Simulation summary

| Crystal | Space group | System | Method | Result |
|---|---|---|---|---|
| Ti₂Ge | P6̄2m | - | DFT-r2SCAN | total magnetic moment per atom 0.00 μB/atom |
| BiV5O10 | P1 | - | r2SCAN+U | spin splitting between the valence band edges 0.27 eV; energy separation between the spin-up and spin-down conduction band minima 0.97 eV |
| Ga₂CuTe₄ | P4̄2m | neutral tellurium vacancy, 28-atom cell | DFT-r2SCAN | density of states within about 0.4 eV of the Fermi energy 0.379 states/eV per atom |
| MnVHf | Imma | - | DFT-r2SCAN | volume 16.0 Å³/atom |